DFT results

tetragonal Zn₂Au₂Y (I4/mmm, No. 139); r²SCAN; real permittivity ε′ at 633 nm: -12; ε″(633 nm): 8.1
monoclinic ZrO2 (P21/c), N on O's site next to Sc on Zr's site; PBE0 (remark: N_O–Sc_Zr(+4) may not be converged; the host may rearrange around N_O–Sc_Zr(+3)); E(4+/3+) - E_VBM: 1.57 eV